formula, symmetry, case, method, remark, conduction band minimum below the vacuum level [eV], lab value
Ge3Si, P-4m2, "(101) surface, ending in 2 Ge over GeSi, from the bulk band edges", r2SCAN, -, 4.37, -
NaUP3O11, "P21/c, no. 14", "(010) surface, NaO termination above 2 O, from the bulk band edges", r2SCAN, -, 4.64, -
KH, "Fm-3m, no. 225", "(110) surface, KH termination above KH, from the bulk band edges", r2SCAN, -, 0.28, -
BaSiO3, "P212121, no. 19", "(001) surface, O termination above Ba, from the bulk band edges", r2SCAN, -, 0.16, -
ordered Sb2Se1.5S1.5, "Pmc21, no. 26", "(001) surface, S termination above Sb, from the bulk band edges", r2SCAN+rVV10, -, 4.46, -
CrCl2, Pnnm, "(110) surface, ending in Cl over Cl and 2 Cr, from the bulk band edges", HSE06, -, 3.62, -
NpBr3, "P63/m, no. 176", "(0001) surface, t_film = 8.7 Å", PBEsol+SOC, -, 4.46, -
Mg2ZnTe3, "Cc, no. 9", "(010) surface, MgZnTe2 termination above MgTe, from the bulk band edges", HSE06, -, 3.23, -
wurtzite GaSb, -, "(21-30) surface, GaSb termination above GaSb, from the bulk band edges", r2SCAN+rVV10, -, 4.07, GaSb (F-43m): surface electron affinity = 4.06 eV (approximate value)
CaMgSbI, -, 2D form, HSE06+D3, -, 3.48, -
AlPO4-31, -, "(11-20) surface, O termination above AlPO, from the bulk band edges", r2SCAN, -, 2.20, -
KGdGeS4, P21, "(10-4) surface, ending in K (out of K2Gd2) over S, half a plane of K2Gd2, Ge, 3 S, S, 3 S, Ge, KGd2 (out of K2Gd2) and Ge, from the bulk band edges", r2SCAN+rVV10, -, 1.53, -
YCuO3, Pbcm, "(010) surface, ending in YO2 over Cu, from the bulk band edges", HSE06, -, 4.44, -
YWO4, "Cmmm, no. 65", "(131) surface, O termination above YWO2, from the bulk band edges", r2SCAN+U, -, 3.17, -
Rb2PdI6, "I4/m, no. 87", "(101) surface, t_film = 19.0 Å", BLYP, -, 4.89, -
MnPt3O8, "R-3m, no. 166", "2D form, 1-layer slab", HSE06, not the ground state, 5.54, -
Ga3Al2As3Sb2, "Cm, no. 8", "(010) surface, t_film = 6.2 Å", r2SCAN, -, 4.79, -
ErO(OH), P21/m, "(001) surface, ending in O over H, from the bulk band edges", r2SCAN, 4f levels left out, 0.11, -
Sr2RhF7, P21/c, "(102) surface, ending in F over 4 F and SrRh, from the bulk band edges", HSE06, -, 3.68, -
C5H10N7NaO2, "P-1, no. 2", "(010) surface, H termination above O, from the bulk band edges", HSE06, -, 1.19, -
HfTiSi2O8, "Immm, no. 71", "(010) surface, t_film = 9.4 Å", HISS, -, 6.05, -
Fe2GeO5, "P-1, no. 2", "(011) surface, O termination above O and Fe, from the bulk band edges", HSE06, -, 5.29, -
La3FeSiS7, P63, "(10-11) surface, ending in half a plane of S over LaS, from the bulk band edges", HSE06, -, 3.53, -
monoclinic Y2O3, -, "(001) surface, t_film = 14.0 Å", r2SCAN, -, 1.27, Y2O3 (Ia-3): surface electron affinity = 1.84 eV